PET-OMAD-S (machine-learned potential) run on Ag5AuSn2 [Pmm2] finished: volume of the unit cell = 145.1 Å³, number of atoms in the cell = 8
HSE run on magnesium oxide (MgO) [P6_3/mmc, No. 194] finished: volume of the unit cell (Z = 4) = 75.36 Å³, volume per atom = 9.420 Å³
GGA-PBE run on ZrSi3C4 [P3m1, No. 156] finished: volume of the unit cell (Z = 1) = 95.28 Å³
r²SCAN run on hafnium titanium chromium germanide (HfTi5Cr6Ge6) [Amm2, No. 38] finished: volume of the unit cell = 551.5 Å³, number of atoms in the cell = 36
r²SCAN run on Ho-Ir compound HoIr [Pm-3m, No. 221] finished: volume of the unit cell (Z = 1) = 38.84 Å³
r²SCAN run on Zn16TaSi15O48 [P1, No. 1] finished: volume of the unit cell (Z = 1) = 892.8 Å³, volume per atom = 11.16 Å³
GGA-PBEsol run on tantalum arsenide (TaAs) [I4_1md, No. 109] finished: volume of the unit cell = 136.7 Å³, number of formula units Z = 4
r²SCAN run on BaPbSiO3(SeO3) [P1, No. 1] finished: volume of the unit cell = 331.4 Å³, number of atoms in the cell = 20
HSE06+D3 run on C14H14Cl2N2OCd [P-1, No. 2] finished: volume of the unit cell = 763.8 Å³, number of atoms in the cell = 68
PET-OMat-S (machine-learned potential) run on lanthanum palladium nickel antimonide (La2PdNiSb2) [P-6m2, No. 187] finished: volume of the unit cell = 148.7 Å³, number of atoms in the cell = 6, volume per atom = 24.79 Å³
r²SCAN run on LiAlSnSiN4 [P21/c] finished: volume of the unit cell = 362.9 Å³, number of atoms in the cell = 32
MACE-MPA-0 (machine-learned potential) run on Nb3Al5 [Fmm2] finished: volume of the unit cell (Z = 4) = 536.7 Å³